Simulation summary

We ran r2SCAN + SOC on monoclinic Cu2 O1 (space group P2₁/m, No. 11) (remark: The undoped crystal's own electrons and holes change the coefficient by 10 μV/K or more up to 10²⁰ per cm³ at 300 K, up to 10²⁰ at 600 K and up to 10²¹ at 900 K, and the second set's often at heavier doping and lower temperature too. Those values, of which some even have their sign reversed, hang on the overlap, and on giving electrons and holes the same relaxation time. r2SCAN can close a real gap. HSE06 gives these bands a gap of 0.35 eV) and found that its undoped Seebeck coefficient at 300 K is 1 μV/K, its undoped Seebeck coefficient at 600 K is -7 μV/K and its undoped Seebeck coefficient at 900 K is -12 μV/K.
We ran HSE06 + SOC on Tl2PbZrSe4 (space group C2/c) and found that its intrinsic Seebeck coefficient along the direction of highest electrical conductivity at 600 K is 124 μV/K, its intrinsic Seebeck coefficient along the direction of highest electrical conductivity at 900 K is 121 μV/K, its S (undoped, second-best conducting axis, 600 K) is 29 μV/K, its S (undoped, second-best conducting axis, 900 K) is 39 μV/K, its undoped Seebeck coefficient along the third-best conducting direction at 600 K is 19 μV/K and its undoped Seebeck coefficient along the third-best conducting direction at 900 K is 44 μV/K.
When hexagonal Li2 Sb1 (space group P6̄2c, No. 190) is calculated with r2SCAN + SOC (remark: The undoped crystal's own electrons and holes change the coefficient by 10 μV/K or more up to 10²¹ per cm³ at 300 K, up to 10²¹ at 600 K and up to 10²¹ at 900 K, and the second set's often at heavier doping and lower temperature too. Those values, of which some even have their sign reversed, hang on the overlap, and on giving electrons and holes the same relaxation time. r2SCAN can close a real gap. HSE06 gives these bands no gap), the intrinsic Saa(300 K) is 37 μV/K, the intrinsic Saa(600 K) is 71 μV/K, the intrinsic Saa(900 K) is 97 μV/K, the c-axis Seebeck coefficient αc (undoped, T = 300 K) is 8 μV/K, the c-axis Seebeck coefficient αc (undoped, T = 600 K) is -2 μV/K and the c-axis Seebeck coefficient αc (undoped, T = 900 K) is -14 μV/K.
We ran r2SCAN + SOC on orthorhombic Co1 P1 Zr1 (space group Pnma, No. 62) (remark: The undoped crystal's own electrons and holes change the coefficient by 10 μV/K or more up to 10²¹ per cm³ at 300 K, up to 10²¹ at 600 K and up to 10²¹ at 900 K, and the second set's often at heavier doping and lower temperature too. Those values, of which some even have their sign reversed, hang on the overlap, and on giving electrons and holes the same relaxation time. r2SCAN can close a real gap. HSE06 gives these bands no gap) and found that its c-axis Seebeck coefficient αc (undoped, T = 300 K) is -58 μV/K, its c-axis Seebeck coefficient αc (undoped, T = 600 K) is -57 μV/K and its c-axis Seebeck coefficient αc (undoped, T = 900 K) is -56 μV/K.